formula & space group & system & theory & remark & result \\
\hline
ZrSiSe(001) contact to ZnGa2O4(100) & - & - & r2SCAN+rVV10 with HSE06 band edges & this method failed a lab check: a barrier's change between two metals on one substrate & Schottky barrier Φn 0.23 eV; Schottky barrier Φp 4.19 eV \\
C14H13N3O3S & P21, monoclinic & - & r2SCAN+rVV10 & - & m*h,b 4.6 mₑ; hole effective mass mh* at 2° from [100] 31 mₑ \\
crystalline HfTaC2 on top of HfO2, with 4.5 O/nm² at the interface & - & - & DFT-r2SCAN & a learned potential made the glass & work function Φ of the detached electrode 4.949 eV \\
LiGe2N3 & Cmc21, orthorhombic & p-type conduction & HSE06+SOC & - & maximum S²σ/τ at 300 K 27 ×10¹⁰ W/(m K² s); maximum S²σ/τ at 600 K 41 ×10¹⁰ W/(m K² s); maximum S²σ/τ at 900 K 43 ×10¹⁰ W/(m K² s) \\
C6H3Li2N3O7 & P21 & (10-1) surface, ending in H (out of LiH) over H (out of NH), CO (out of LiCO2N), CH, half a plane of O, LiON (out of LiCO2N), C, O, N (out of NH), CON, Li (out of LiH) and O, from the bulk band edges & DFT-HSE06 & - & surface electron affinity χ 3.32 eV \\
Ni3MnTe8 & C2/m & - & r2SCAN+rVV10 & - & exfoliation energy 30.6 meV/Å^2; energy cost per atom of exfoliating a layer 133 meV per atom; exfoliation energy for a more favorable stacking order 31.0 meV/Å^2; monolayer density of states at the Fermi level 0.49 per eV per atom; single-layer work function Φ 4.67 eV \\
B3 ZnO & - & +1.6% equibiaxial strain in (110) & vdW-DF2 & - & E_strained − E_unstrained 4.062 meV per atom; ⟨σ∥⟩ (tension positive) 3.230 GPa \\
LaIrPtSi2 & P4/nmm & - & DFT-r2SCAN & - & stiffness coefficient c11 289 GPa; stiffness coefficient c12 108 GPa; stiffness coefficient c13 115 GPa; stiffness coefficient c33 242 GPa; stiffness coefficient c44 95.7 GPa; stiffness coefficient c66 87.5 GPa \\
Ruddlesden–Popper Al2Dy2SrO7 & - & - & DFT-r2SCAN & - & low-frequency dielectric constant 23.0 \\
SnAs4Te7 & P-3m1, trigonal & - & r2SCAN shifted to the HSE06 gap+SOC & - & theoretical E_onset − Eg 0.14 eV; optical absorption edge at 10 μm⁻¹ (direct transitions only) 0.63 eV; absorption coefficient at 589 nm from direct transitions 130 per μm; theoretical maximum power conversion efficiency of a 0.5 μm thick solar cell from direct absorption 1.1 % \\
Cr2OSe & P21/m, monoclinic & - & DFT-r2SCAN & - & average Bader volume per Cr atom 11.9 Å3; average Bader volume per O atom 12.0 Å3; average Bader volume per Se atom 25.5 Å3 \\
AuPdK5O2 & P4/mmm, tetragonal & - & r2SCAN+rVV10 & - & E_hull 95 meV per atom; atomization energy per atom 2.87 eV atom⁻¹; mass density 3.54 g cm⁻³; E_form (SOC) -0.788 eV atom⁻¹ \\
RhRb4AsCl12 & P4/mmm, tetragonal & - & r2SCAN+rVV10 & - & electric field gradient Vzz at Rb -1.07 ×10²¹ V/m²; EFG asymmetry parameter η at the Rb site 0.52; Rb quadrupolar coupling magnitude 3.44 MHz; Rb NQR frequency ν_NQR (highest line) 1.80 MHz; electric field gradient Vzz at Rh -3.53 ×10²¹ V/m²; EFG asymmetry parameter η at the Rh site 0.00 \\
SnGaLiF6 & P312, trigonal & - & DFT-r2SCAN & - & E_hull 23 meV per atom; atomization energy per atom 4.23 eV atom⁻¹; mass density 4.35 g cm⁻³; E_form (SOC) -2.782 eV atom⁻¹ \\
Fe2P-type Pt2Ge & P-62m, hexagonal & - & DFT-PBEsol & - & ΔHf -0.38 eV atom⁻¹ \\
VTaB2 & Amm2, orthorhombic & - & DFT-r2SCAN & metallic, and in good metals electrons carry most of the heat & B/G 1.26; longitudinal sound velocity 7.60 km/s; S-wave velocity VS 4.72 km/s; vm 5.20 km/s; ΘD 715 K; minimal lattice thermal conductivity (k_min) 2.0 W/m·K \\
PtCo4Fe & P6/mmm, hexagonal & - & r2SCAN-L & - & magnetization M 1.68 μB/atom \\
RhZrSr & P4/nmm, tetragonal & - & DFT-r2SCAN & - & modulus of rigidity 17.5 GPa; modulus of elasticity 46.8 GPa; Poisson's ratio σ 0.33; mass density 5.77 g cm⁻³; inverse volume compressibility 37.5 GPa; universal anisotropic index 2.0 \\
Ba4NpHf3O12 & Im-3m & - & r2SCAN+U & - & minimum Hf–O interatomic distance 2.05 angstrom; minimum Np–O interatomic distance 2.20 angstrom; minimum Ba–O interatomic distance 3.00 angstrom \\
InPt2Y5 & I4/mcm, tetragonal & - & DFT-r2SCAN & - & volume per atom 26.1 Å³/atom \\
AlGa5P3Sb3 & P3m1, trigonal & - & DFT-PBEsol & - & elastic modulus C44 33.08 GPa; VRH Poisson's ratio 0.259; empirically estimated Vickers hardness 5.574 GPa; polycrystalline longitudinal elastic wave velocity vl 4.881 km/s; transverse acoustic velocity vT in polycrystalline form 2.783 km/s; elastic-constant Debye temperature TD 318.3 K \\
Rh6CaGeAs3 & P-6m2, hexagonal & - & DFT-r2SCAN & - & per-atom electron population of the occupied As(4s) states 1.6; centre of gravity of the occupied As 4s states with respect to the Fermi energy -12.25 eV; per-atom electron population of the occupied As(4p) states 3.5; centre of gravity of the occupied As 4p states with respect to the Fermi energy -4.72 eV \\
Ca2MgAu3Al4 & P-4m2 & - & DFT-r2SCAN & - & bulk modulus 77 GPa \\
RhTiHf & P4/nmm, tetragonal & - & DFT-r2SCAN & - & mean Bader effective charge QB of Ti 0.88 e; mean Bader effective charge QB of Rh -1.62 e \\
TiZrPb2O6 & P4mm, tetragonal & - & DFT-r2SCAN & - & IR intensity summed over all modes 14653 km/mol; highest polar LO phonon frequency 830 cm^-1 \\
InZnPdBa & R3m, rhombohedral & - & DFT-r2SCAN & - & electric field gradient Vzz at In -1.21 ×10²¹ V/m²; EFG asymmetry parameter η at the In site 0.00; In quadrupolar coupling magnitude 22.6 MHz; In NQR frequency ν_NQR (highest line) 3.76 MHz \\
HfSc(20-23) surface & P-6m2, hexagonal & - & DFT-PBEsol & - & surface energy 1.69 J/m2 \\
PbAg2O2 & C2/c, monoclinic & n-type carriers & HSE06+SOC & - & max. power factor/τ (Seebeck magnitude ≥ 100 μV/K, T = 600 K) 8.5 ×10¹⁰ W/(m K² s); max. power factor/τ (Seebeck magnitude ≥ 100 μV/K, T = 900 K) 19 ×10¹⁰ W/(m K² s) \\
chalcopyrite AgAlSe2 & I-42d & Ge substituting for Se, 1 in 16 & DFT-PBEsol & - & ΔE_sub 2.67 eV \\
BaSr2CaZn & P4/mmm & - & DFT-r2SCAN & - & relative change in magnetic moment per unit volumetric strain, (dM/M)/(dV/V) 0.05; inverse volume compressibility 15.9 GPa \\
Zn2SrP2 & P-3m1, trigonal & 300 K & DFT-r2SCAN & - & phononic part of the thermal conductivity 7.9 W/m·K; isotopically pure lattice thermal conductivity 8.3 W/m·K; lattice contribution to the thermal conductivity with 100 nm grains 4.9 W/m·K; lattice thermal diffusivity (D_lat) 4.2 mm²/s; CV 1.88 MJ/(m³ K); anharmonic linewidth/frequency (heat-capacity-weighted, %) 2.1 \\
Mg(10-11)/Ag2SO4(011) junction & - & - & r2SCAN+rVV10 & - & smallest cross-interface atomic separation 2.01 angstrom; interfacial dipole -0.230 eV \\